Computed values

Ti4V3 (P21/m); r²SCAN; cell volume 227.1 Å³; number of formula units Z 2
Bi2NiO5 (Pna21); r²SCAN+U+rVV10; unit-cell volume (32 atoms) 399.7 Å³
Ti5Pd (P2/m); HSE; unit cell volume 98.61 Å³; number of atoms in the cell 6
Li3NbSeTe3 (R3m); PET-OMat-S (machine-learned potential); volume of the conventional unit cell (hexagonal axes) 655.6 Å³; number of formula units Z 3
CuAu-ordered InGaSb2; GGA-PBE; unit cell volume (4 atoms) 132.9 Å³; volume per atom 33.23 Å³
In3P2Sb (Imm2); MACE-MPA-0 (machine-learned potential); unit cell volume (12 atoms) 351.1 Å³
Li2CrBr4 (C2/m); r²SCAN; unit cell volume (Z = 2) 329.6 Å³
YTa4Mn5 (P4/mmm); GGA-PBEsol; unit-cell volume (Z = 1) 146.9 Å³
CoPdGe2 (P21); GGA-PBEsol; unit-cell volume 110.3 Å³; number of formula units Z 2
TiNb2Co (Imm2); MACE-MPA-0 (machine-learned potential); cell volume V 126.1 Å³; number of formula units Z 2; volume per atom 15.76 Å³
Sc4Tl3InSe8 (R-3m); HSE; volume of the unit cell (hexagonal axes) 1252 Å³; number of atoms in the cell 48
fcc Cu; MS-B86bl; unit cell volume (4 atoms) 45.58 Å³
FeCo4Ni8 (C2/m); r²SCAN; cell volume 277.7 Å³; number of formula units Z 2; volume per atom 10.68 Å³
Rb2SeF4Br2 (I4/mmm); SevenNet-l3i5 (machine-learned potential); volume of the unit cell 488.6 Å³; number of atoms in the cell 18
NaPaO3 (P4/nmm); r²SCAN+rVV10; cell volume (Z = 2) 122.9 Å³
Sn(OH)Br (C2/m); r²SCAN+rVV10; unit cell volume (16 atoms) 293.8 Å³
Mg4STe3 (P-4m2); r²SCAN; volume of the conventional unit cell 244.0 Å³; number of atoms in the cell 8
ZrSi3O8 (Fmm2); rigid-ion Morse (force field); volume of the conventional unit cell (48 atoms) 1017 Å³
KCuH3 (I4/mcm); PBE+D3(BJ); volume of the unit cell 222.2 Å³; number of atoms in the cell 20
Sc3CuS3Te2 (P-62m); DFT-LDA; unit-cell volume (9 atoms) 278.6 Å³; volume per atom 30.96 Å³
LiBaAs (P4/nmm); SevenNet-l3i5 (machine-learned potential); conventional cell volume (Z = 2) 162.7 Å³; volume per atom 27.11 Å³
TaPdHg2 (P4/mmm); AM05; unit cell volume 71.15 Å³; number of atoms in the cell 4
MgCdSn2As4 (I-4); HSE; volume of the conventional unit cell 448.3 Å³; number of formula units Z 2
Bi2Sn3As6 (R3m); vdW-DF2; volume of the unit cell (hexagonal axes, 33 atoms) 999.6 Å³
CsKBe2Br6 (Cm); LAK; conventional cell volume 630.3 Å³; number of formula units Z 2
Pt2Se (P21/m); r²SCAN+rVV10; unit cell volume (72 atoms) 1306 Å³
CeMg2TiN4 (Pmn21); r²SCAN; cell volume 216.3 Å³; number of formula units Z 2; volume per atom 13.52 Å³
Zn5HgSe6 (P1); GGA-PBEsol; unit cell volume 252.4 Å³; number of atoms in the cell 12
Y3Zn (Pm-3m); r²SCAN; unit cell volume (Z = 1) 108.6 Å³
HfW (Fd-3m); PET-OMAD-S (machine-learned potential); unit-cell volume 283.8 Å³; number of atoms in the cell 16; volume per atom 17.74 Å³
GeI3Br (Pmn21); r²SCAN+rVV10; cell volume 413.6 Å³; number of atoms in the cell 10; volume per atom 41.36 Å³
Ge2S3Se (P-3m1); HSE06+D3(BJ); volume of the conventional unit cell 233.5 Å³; number of formula units Z 2